{"formula": "tetragonal rutile SnO2", "xc": "LAK", "volume of the unit cell [Å³]": 73.40, "number of atoms in the cell": 6}
{"formula": "AgAuPt2", "sg": "P2/m, monoclinic", "xc": "PET-OMat-S (machine-learned potential)", "cell volume V (4 atoms) [Å³]": 66.00}
{"formula": "HgCd3Se2Te2", "sg": "Amm2, orthorhombic", "xc": "Stillinger-Weber (force field)", "unit cell volume [Å³]": 492.0, "number of formula units Z": 2, "volume per atom [Å³]": 30.75}
{"formula": "CdMgSeS", "sg": "I41md, tetragonal", "xc": "DFT-PBEsol", "unit-cell volume (16 atoms) [Å³]": 320.4, "volume per atom [Å³]": 20.02}
{"formula": "MgSiO3", "sg": "Ibam, orthorhombic", "xc": "MACE-MPA-0 (machine-learned potential)", "unit cell volume [Å³]": 576.7, "number of formula units Z": 8}
{"formula": "Sr6C", "sg": "C2/m", "xc": "DFT (r2SCAN)", "conventional cell volume (Z = 4) [Å³]": 1361}
{"formula": "MoHfSe3Te", "sg": "P3m1, trigonal", "xc": "optB88-vdW", "cell volume [Å³]": 147.9, "number of atoms in the cell": 6}
{"formula": "GaY3N4", "sg": "P-43m, cubic", "xc": "DFT-PBE", "volume of the unit cell (Z = 1) [Å³]": 133.0}
{"formula": "CsLi2H3", "sg": "Cmcm", "xc": "DFT (r2SCAN)", "unit cell volume (24 atoms) [Å³]": 439.4}
{"formula": "Al4AsPSb2", "sg": "Cm, monoclinic", "xc": "revPBE+D3", "volume of the conventional unit cell (16 atoms) [Å³]": 407.4, "volume per atom [Å³]": 25.46}
{"formula": "YbPtPb2", "sg": "P4/mmm", "xc": "MACE-MPA-0 (machine-learned potential)", "volume of the conventional unit cell [Å³]": 98.02, "number of atoms in the cell": 4}
{"formula": "UIn2SrBr8", "sg": "P-1, triclinic", "xc": "r2SCAN+U", "unit cell volume (Z = 1) [Å³]": 468.0}
{"formula": "Au2Pd7", "sg": "P-31m, trigonal", "xc": "EAM (force field)", "unit cell volume [Å³]": 137.0, "number of formula units Z": 1}
{"formula": "Sn4Co2Ag", "sg": "R-3m, rhombohedral", "xc": "PET-OMat-S (machine-learned potential)", "cell volume (hexagonal axes) [Å³]": 424.0, "number of atoms in the cell": 21, "volume per atom [Å³]": 20.19}
{"formula": "BiMg6RhSn10O30", "sg": "Cm", "xc": "hybrid DFT (HSE06)", "conventional cell volume (96 atoms) [Å³]": 1241}
{"formula": "BeCuS2", "sg": "P-4m2", "xc": "PET-OMat-S (machine-learned potential)", "unit-cell volume [Å³]": 63.85, "number of atoms in the cell": 4, "volume per atom [Å³]": 15.96}
{"formula": "PbFe2O9P2", "sg": "Pmc21, orthorhombic", "xc": "r2SCAN+U", "unit cell volume (56 atoms) [Å³]": 716.2, "volume per atom [Å³]": 12.79}
{"formula": "As2TeS2", "sg": "C2/m, monoclinic", "xc": "r2SCAN+rVV10", "conventional cell volume [Å³]": 493.4, "number of formula units Z": 4}
{"formula": "RuCd8Sn7Sb8As8", "sg": "P1", "xc": "r2SCAN+rVV10", "volume of the unit cell [Å³]": 971.8, "number of atoms in the cell": 32, "volume per atom [Å³]": 30.37}
{"formula": "Mn5As2Se2", "sg": "P-4m2, tetragonal", "xc": "DFT (r2SCAN)", "unit-cell volume (9 atoms) [Å³]": 202.5}
{"formula": "InAgP2SeS5", "sg": "P1, triclinic", "xc": "rev-vdW-DF2", "cell volume [Å³]": 221.5, "number of formula units Z": 1}
{"formula": "Mg4NaPAs2", "sg": "P4/mmm, tetragonal", "xc": "PET-MAD-S 1.6+D3(BJ) (machine-learned potential)", "unit-cell volume [Å³]": 182.5, "number of formula units Z": 1}
{"formula": "Y3Ca", "sg": "P4/mmm, tetragonal", "xc": "DFT (r2SCAN)", "unit cell volume [Å³]": 141.7, "number of atoms in the cell": 4, "volume per atom [Å³]": 35.43}
{"formula": "WCaF6", "sg": "Fm-3m, cubic", "xc": "r2SCAN-L", "cell volume V [Å³]": 598.4, "number of formula units Z": 4}